Task: estimate the strained cells' levels (r2SCAN, without spin-orbit coupling) result for BiInS3 [#62] (temperature: 600, bands: hse06, carriers: holes, doping: 19).
Answer: holes' deformation potential 1.1 eV

Task: estimate the PET-MAD-S 1.6 (machine-learned potential) result for RbScCdF6 [#149].
Answer: energy of formation -3.42 eV/atom

Task: estimate the PET-OMat-S (machine-learned potential) result for Zr2PtSi2Ge [#31].
Answer: volume 16.9 Å³/atom

Q: What does r²SCAN give for Co5NiPt4 [#47]?
A: The states at the Fermi level per eV per atom of its element (Co 3d) is 0.79, the states at the Fermi level per eV per atom of its element (Ni 3d) is 0.55 and the states at the Fermi level per eV per atom of its element (Pt 5d) is 0.27.

Q: What does GGA-PBEsol give for CdScAsSe [#160]?
A: The lowest optical phonon at the zone centre (negative if imaginary) is 33.23 cm⁻¹, the mean electronic relative permittivity is 8.162, the long-wavelength refractive index (mean over directions) is 2.857 and the birefringence (extraordinary less ordinary index) is 0.172.

Task: estimate the AM05 result for a Li substitutional on Zn (Li_Zn) (next to 4 Se) in ordered Hg0.5Zn0.5Se0.5Te0.5 [#115] (1 out of 8) (remark: doubtful: it includes the strain energy of another functional's geometry).
Answer: substitution energy -0.65 eV

Task: estimate the r2SCAN+rVV10 result for Si3Ge(110) [diamond structure (100)] deposited on TmOI(001).
Answer: work of separation 0.304 J/m², shortest distance across 3.98 Å and interface dipole 0.302 eV

Task: estimate the r2SCAN and HSE06 result for SrCu3Zr4O12 [Im-3].
Answer: electronic permittivity 4.60, ionic permittivity 20.7, refractive index 2.15, birefringence 0.000, reflectance below the gap 0.133 and electronic polarisability 30.9 Å³ per formula unit

Q: What does GGA-PBEsol give for LiTlO [#59]?
A: The lowest optical phonon at the zone centre (negative if imaginary) is 17.32 cm⁻¹.

Task: estimate the r²SCAN result for YMoGe [#129] (same cell size and shape as YTaGe).
Answer: density of states within about 0.2 eV of the Fermi level 0.723 states/eV per atom, spin polarisation near the Fermi level -40.29 % and largest spin moment on one atom 0.193 μB

Q: What does r²SCAN give for SrPbBi4O8 [#8] (remark: doubtful)?
A: The hole mass (harmonic mean over directions) is 2.356 m_e.

Q: What does r2SCANh give for ordered Cd0.8Zn0.2S0.8Te0.2 [#44]?
A: The calculated band gap is 1.38 eV.

Task: estimate the MACE-MPA-0 (machine-learned potential) result for RhCu3Al3 [#160].
Answer: energy of formation -0.16 eV/atom

Q: What does PET-OMAD-S (machine-learned potential) give for KBr3 [#2]?
A: The lowest optical phonon at the zone centre (negative if imaginary) is 18.59 cm⁻¹.

Task: estimate the PET-OMat-S (machine-learned potential) result for ZrTiTaGe2 [#65].
Answer: energy of formation -0.65 eV/atom

Q: What does optPBE-vdW give for Cd2SnS2Se [#156]?
A: The volume is 23.5 Å³/atom.